Calculated properties

Within DFT (r2SCAN), Sr2Ir4ZnSn3 in P-4m2 is found to have a computed band gap of 0.00 eV.

Within DFT (r2SCAN), Rb2Co2NpS4 in C2/m, No. 12 is found to have a size of the Co NMR quadrupolar coupling CQ of 55.0 MHz and a highest pure quadrupole resonance frequency of cobalt of 11.8 MHz.

Within BEEF-vdW, the (10-11) surface of MgCu6Zn6 in P6/mmm (11.4 Å film) is found to have a work function Φ of 4.59 eV.

HgCdPo2 in Pnma, No. 62 was studied in HSE06+D3, where its bulk modulus K at the HSE06 level equals 27 GPa, its HSE06 shear modulus G equals 10 GPa, its E (HSE06) equals 27 GPa, its mean sound speed equals 1.21 km/s and its lowest shear modulus over all planes and directions equals 5.0 GPa.

tulameenite (FePt2Cu) was studied in DFT (r2SCAN) (remark: without LO-TO splitting), where its top zone-centre optical mode equals 259 1/cm.

Within DFT (r2SCAN), Mn2AgZn9 in P4/mmm, No. 123 is found to have a normalized volume derivative of the magnetic moment, (V/M)(dM/dV) of 0.71 and a bulk modulus B of 95.9 GPa.

Within r2SCAN+rVV10, Cs2Pb2S3 in P21/c, No. 14 is found to have a ⟨q_Bader⟩(Cs) of 0.79 e, a ⟨q_Bader⟩(Pb) of 0.86 e and a ⟨q_Bader⟩(S) of -1.10 e.

Within PET-OMat-S (machine-learned potential), Ca4Ag3Bi in R-3m is found to have a formation energy of -0.47 eV atom⁻¹.

A magnesium-site vacancy in clinoenstatite-type magnesium metagermanate (site 4e at 0 0.73 0.25, in the growth that favours it most) was studied in r2SCAN with HSE06 band edges (remark: further charges may be stable), where its formation energy (charge +2, Fermi level at VBM) equals 5.20 eV, its formation energy (charge +1, Fermi level at VBM) equals 5.65 eV, its formation energy (charge 0, Fermi level at VBM) equals 5.03 eV, its formation energy (charge -1, Fermi level at VBM) equals 5.69 eV and its formation energy (charge -2, Fermi level at VBM) equals 7.89 eV.

Within DFT (r2SCAN), HfAuZn in P63/mmc, No. 194 is found to have a N_5d(EF) of Hf in states/(eV·Hf atom) of 0.83, a N_5d(EF) of Au in states/(eV·Au atom) of 0.090 and a N_3d(EF) of Zn in states/(eV·Zn atom) of 0.010.

Within DFT (r2SCAN), rubidium hexafluororuthenate(V) in R-3m, No. 166 is found to have an electron occupation of the 4p subshell per rubidium atom of 6.0, a centre of gravity of the occupied Rb 4p states with respect to the top of the valence band of -7.22 eV, an electron occupation of the 4d subshell per ruthenium atom of 5.2, a centre of gravity of the occupied Ru 4d states with respect to the top of the valence band of -4.09 eV, an electron occupation of the 2p subshell per fluorine atom of 5.5 and a centre of gravity of the occupied F 2p states with respect to the top of the valence band of -2.78 eV.

Within DFT (r2SCAN), Sr2Cu4GaSn3 in P-4m2, No. 115 is found to have a ⟨q_Bader⟩(Sr) of 1.38 e, a ⟨q_Bader⟩(Cu) of -0.42 e, a ⟨q_Bader⟩(Ga) of -0.14 e and a ⟨q_Bader⟩(Sn) of -0.31 e.